DFT results

* BaHf₂NbN₅ [Immm]: r2SCAN heat of formation -1.42 eV atom⁻¹
* InGa₂Si₃S₃ [C2/m]: r2SCAN mean atomic volume 22.9 A^3/atom
* NbW [Pm3̄m]: PBEsol N(E) within ~0.2 eV of EF 0.578 states/eV per atom, average vF 8.311 10⁵ m/s, direction-averaged Drude plasma frequency 8.364 eV, (ρλ)_avg over directions 6.644 10⁻¹⁶ Ω m²
* TiPtAl2 [P3m1]: PET-MAD-S 1.6 (machine-learned potential) bulk modulus B 126 GPa
* IrCuAs₄ [P2/m]: r2SCAN+rVV10 heat of formation -0.20 eV atom⁻¹
* ScInN₂ [R3̄m]: PBE elastic Debye temperature θD 570.3 K
* Li2CaGeO4 [I-42m], +4.5% biaxial strain in the (001) plane: GW (G0W0 from PBE) calculated Eg (direct) 6.401 eV
* BaZn2N2 [P-3m1]: r2SCAN mass per unit volume 6.71 g/cm³, energy above the convex hull of competing phases 133 meV atom⁻¹, cohesive energy of the solid 3.21 eV atom⁻¹
* TlSbO₃ [P3̄1c]: r2SCAN+rVV10 mass per unit volume 7.21 g/cm³, energy above the convex hull of competing phases -82 meV atom⁻¹, cohesive energy of the solid 4.17 eV atom⁻¹
* AgOsO₂Cl₂ [Amm2]: r2SCAN spectral width of the transparent region above the lowest plasmon frequency 0.66 eV, hyperbolic bandwidth 2.04 eV, C* value in CIELAB colour space 60, perceptual lightness L* 73, CIELAB a* 9, CIELAB b* 59
* Sr₂ZrHfO₆ [Amm2]: PBE (remark: doubtful) hole effective mass mh* harmonically averaged over directions 1.361 m_0
* Li₂ZnTiO₄ [I4̄]: r2SCAN hydrostatic piezoelectric charge coefficient 0.0 pC/N, largest shear component of the piezoelectric tensor dij 7.6 pC/N, highest piezoelectric coupling k² for thickness-shear vibration 3.5 %
* Na₂Pt [I4/mcm]: r2SCAN heat of formation -0.20 eV atom⁻¹
* Mn2Se3 [R-3c]: r2SCAN total magnetic moment per atom 1.60 μB per atom
* 4H-SiC crystal grown in hydrogen (10^−1 bar, 2200 °C, anion share 0.9) with Al incorporated at 10^20.5 cm⁻³: r2SCAN (remark: hydrogen from H2 or its compound with the anion, whichever gives it the lower chemical potential) common logarithm of the number of holes per cubic centimeter 20.50, acceptor level measured from the valence-band edge 0.160 eV, supersaturation in energy terms -0.138 eV
* K3TlCl4 [Pm-3m]: the Bethe-Salpeter equation (on r2SCAN's bands) Bethe-Salpeter binding energy Eb of the first singlet exciton 0.677 eV, energy of the first bright exciton relative to the lowest singlet exciton 0.000 meV, total oscillator strength per unit volume of the lowest-energy bright exciton 5.42 per nm³, first bright exciton's oscillator strength in its most strongly absorbed polarisation 5.4 per nm³, singlet–triplet energy gap ΔEST 370.1 meV